* Pt3SiGe4 (space group Pm): PBEsol volume of the unit cell (Z = 1) 140.4 Å³
* Sr2Ca2Cd2P2BiSb (space group Cm): HSE06 volume of the unit cell 580.2 Å³, number of formula units Z 2, volume per atom 29.01 Å³
* SnO2 (space group Pnma): r2SCAN volume of the unit cell (Z = 8) 327.6 Å³
* spinel MgIn2S4: HSE06 volume of the unit cell (Z = 8) 1256 Å³
* Li2NbTaSe6 (space group R-3): PBEsol volume of the unit cell (hexagonal axes) 629.9 Å³, number of formula units Z 3
* Ag3Au4Ga (space group I4/mmm): r2SCAN volume of the unit cell (16 atoms) 275.4 Å³, volume per atom 17.21 Å³
* tetrataenite (FeNi): PBE volume of the unit cell (2 atoms) 22.77 Å³
* CaAgBi (space group F-43m): PBEsol volume of the unit cell (12 atoms) 322.4 Å³
* EuThSi2O7 (space group C2): r2SCAN volume of the unit cell 318.8 Å³, number of formula units Z 2, volume per atom 14.49 Å³
* NbIrCo (space group P63/mmc): optB86b-vdW volume of the unit cell 83.82 Å³, number of atoms in the cell 6, volume per atom 13.97 Å³
* ScIrZnGa (space group F-43m): r2SCAN volume of the unit cell 247.8 Å³, number of formula units Z 4, volume per atom 15.49 Å³
* Zn3GeO4 (space group R3m): PBE volume of the unit cell (hexagonal axes) 307.1 Å³, number of atoms in the cell 24
* Tl2HgSiF6 (space group C2/m): r2SCAN volume of the unit cell 361.8 Å³, number of formula units Z 2, volume per atom 18.09 Å³
* PdAuH (space group R3m): r2SCAN volume of the unit cell (hexagonal axes, Z = 3) 109.0 Å³
* Ca5(BO3)3F (space group Cm): r2SCAN volume of the unit cell (36 atoms) 452.2 Å³, volume per atom 12.56 Å³
* TaFeGe (space group Amm2): r2SCAN volume of the unit cell (Z = 6) 260.3 Å³, volume per atom 14.46 Å³